Computed values

crystal	symmetry	functional	result	lab value
SrCo₃Si₇	R3̄c, #167	DFT (r2SCAN)	energy above hull 175 meV/atom; cohesive energy 4.68 eV/atom; states at Fermi level 0.24 per eV per atom; unenhanced Sommerfeld coefficient 6.3 mJ/(mol K²); density 5.07 g/cm³	-
NdNi₂SbO₆	Pnma, #62	PET-OMat, harmonic, on a structure that the potential relaxed and DFT didn't	ratio of the lowest phonon gap's upper edge to its lower (1 if there is no gap) by a learned potential 1.01; zero-point energy by a learned potential 62.5 meV per atom; vibrational entropy at 298 K by a learned potential 197 J/(mol K)	-
SrMg₂In₆	Immm, #71	DFT (r2SCAN)	energy above hull 40 meV/atom; cohesive energy 2.43 eV/atom; states at Fermi level 0.32 per eV per atom; unenhanced Sommerfeld coefficient 6.75 mJ/(mol K²); density 5.53 g/cm³	-
CuTlSe₂	P4̄m2, #115	DFT (r2SCAN)	mean linear thermal expansion coefficient at 300 K 9.252 10⁻⁶/K; mean Grüneisen parameter at 300 K 0.987; heat capacity at constant pressure at 300 K 97.28 J/(mol K); entropy at 298.15 K 172.60 J/(mol K)	CuTlSe2 (I-42d): standard entropy = 176.1 J/(mol K) (298 K, EMF)
Ca₃Ag₂	P4/mbm, #127	DFT (r2SCAN)	energy above hull 2 meV/atom; cohesive energy 2.66 eV/atom; states at Fermi level 0.78 per eV per atom; unenhanced Sommerfeld coefficient 9.15 mJ/(mol K²); density 3.87 g/cm³	-
CaLaY	P4/nmm	DFT (r2SCAN)	energy above hull 35 meV/atom; cohesive energy 3.34 eV/atom; states at Fermi level 0.58 per eV per atom; unenhanced Sommerfeld coefficient 4.08 mJ/(mol K²); density 3.87 g/cm³	-
TaVNiPt	Pmmm, #47	DFT (r2SCAN)	energy above hull 71 meV/atom; cohesive energy 6.18 eV/atom; states at Fermi level 0.68 per eV per atom; unenhanced Sommerfeld coefficient 6.36 mJ/(mol K²); density 14.42 g/cm³; formation energy with spin-orbit coupling -0.445 eV/atom	-
BAl₄As₄Sb	Imm2, #44	PET-OMAD-S (machine-learned potential)	lowest optical phonon at the zone centre (negative if imaginary) 52.87 cm⁻¹; mean linear thermal expansion coefficient at 300 K 3.869 10⁻⁶/K; mean Grüneisen parameter at 300 K 0.497; heat capacity at constant pressure at 300 K 218.2 J/(mol K); entropy at 298.15 K 283.7 J/(mol K)	-